orthorhombic GaNi₂Ho₆ (space group Immm) was studied in r2SCAN meta-GGA, where its volume-normalized absorption cross section of a small nanosphere in water (400–700 nm) equals 18 μm²/μm³ and its volume-normalized absorption cross section of a small nanosphere in water (700–1350 nm) equals 5.0 μm²/μm³. Within r2SCAN meta-GGA, orthorhombic Al₃La₂ (space group Cmce) is found to have a volume-normalized absorption cross section of a small nanosphere in water (400–700 nm) of 16 μm²/μm³ and a volume-normalized absorption cross section of a small nanosphere in water (700–1350 nm) of 4.7 μm²/μm³. tetragonal AuRh₃La₂Sb₄ (space group P-4m2) was studied in r2SCAN meta-GGA, where its volume-normalized absorption cross section of a small nanosphere in water (400–700 nm) equals 17 μm²/μm³ and its volume-normalized absorption cross section of a small nanosphere in water (700–1350 nm) equals 7.9 μm²/μm³. Within r2SCAN meta-GGA, orthorhombic Pt₃Ba₄Ge (space group Pmm2) is found to have a volume-normalized absorption cross section of a small nanosphere in water (400–700 nm) of 15 μm²/μm³ and a volume-normalized absorption cross section of a small nanosphere in water (700–1350 nm) of 5.8 μm²/μm³.